When PrTe2Se (space group Cmcm) is calculated with r2SCAN+rVV10, the electronic density of states at the Fermi level N(EF) is 0.16 per eV per atom. When monoclinic Sc4V2Zn3C3 (space group C2/c, no. 15) is calculated with DFT (r2SCAN), the electronic density of states at the Fermi level N(EF) is 0.48 per eV per atom. When tetragonal Ca5Ag4Ga (space group P4/mmm, no. 123) is calculated with DFT (r2SCAN), the electronic density of states at the Fermi level N(EF) is 0.62 per eV per atom. We ran DFT (r2SCAN) on Nd2Al3Ge4 (space group Cmce) and found that its electronic density of states at the Fermi level N(EF) is 0.23 per eV per atom. When monoclinic Y4IrTe2S (space group P2/m, no. 10) is calculated with r2SCAN+rVV10, the electronic density of states at the Fermi level N(EF) is 0.57 per eV per atom. When monoclinic PdAuZn6 (space group C2/m, no. 12) is calculated with DFT (r2SCAN), the electronic density of states at the Fermi level N(EF) is 0.23 per eV per atom. We ran DFT (r2SCAN) on tetragonal Nb5Ru10ZnB4 (space group P4/m, no. 83) and found that its electronic density of states at the Fermi level N(EF) is 0.34 per eV per atom. We ran DFT (r2SCAN) on tetragonal Zr2Pd2AgAuIn2 (space group P-4m2, no. 115) and found that its electronic density of states at the Fermi level N(EF) is 0.39 per eV per atom. We ran DFT (r2SCAN) on Pd6CuIn5 (space group Immm) and found that its electronic density of states at the Fermi level N(EF) is 0.36 per eV per atom. We ran DFT (r2SCAN) on tetragonal ordered Hf1.5Zr0.5Pd (space group P4mm, no. 99) and found that its electronic density of states at the Fermi level N(EF) is 0.58 per eV per atom. We ran DFT (r2SCAN) on monoclinic Ti2V4Al3 (space group C2/m, no. 12) and found that its electronic density of states at the Fermi level N(EF) is 0.65 per eV per atom. We ran DFT (r2SCAN) on hexagonal Mg6AuGa2 (space group P-62m, no. 189) and found that its electronic density of states at the Fermi level N(EF) is 0.35 per eV per atom.